Simulation summary

* orthorhombic FeO(O2) in Imma, (101) slab: r²SCAN vacuum work function 6.45 eV
* CaRh2Ge2 in I4/mmm, (101) surface, ending in Ca over Rh: r²SCAN vacuum work function 2.64 eV
* tetragonal NbW5Mo4(110) surface in P4/mmm, 6.7 Å thick film: HISS vacuum work function 4.90 eV
* inverse perovskite La3SnN(210) surface: r²SCAN vacuum work function 2.62 eV
* orthorhombic Y4Mg2C(001) surface in Cmmm, YMg2-terminated, with Y3C beneath: r²SCAN vacuum work function 2.88 eV
* tetragonal Ga2Ge2As(107) surface in I4_1/amd: r²SCAN vacuum work function 4.42 eV
* Ti5Si3 in I4/mcm, (101) surface, ending in Si over Ti: r²SCAN vacuum work function 4.27 eV; vs observed: Ti5Si3 (P63/mcm): work function = 3.71 eV
* orthorhombic MgV5Ru6(001) surface in Immm, 6.3 Å thick film: GGA-PBEsol vacuum work function 4.98 eV
* MnAuZn2 in I-4m2, (100) surface, 8.0 Å film: vdW-DF2 vacuum work function 4.13 eV
* hexagonal TiNbSi(10-10) surface in P-62m, 17.6 Å thick film: GGA-PBEsol vacuum work function 4.23 eV
* hexagonal Hf2Co12P7(11-20) surface in P-6, Co-terminated, with Hf2P, Co, CoP and CoP beneath: r²SCAN vacuum work function 3.84 eV
* orthorhombic SmPdAl(001) surface in Pnma, Sm-terminated, with Pd beneath: r²SCAN vacuum work function 3.13 eV
* TaW2S3Se3 in Cm, sheet, 2 layers: mBEEF (remark: doubtful) vacuum work function 5.51 eV
* hexagonal Sc2BiSb(10-11) surface in P6_3/mmc, Bi-terminated, with Sc and Sb beneath: r2SCAN+rVV10 vacuum work function 4.57 eV
* rhombohedral iridium trioxide(10-11) surface in R-3c, terminated by half a plane of O, with O and Ir beneath: r²SCAN vacuum work function 6.79 eV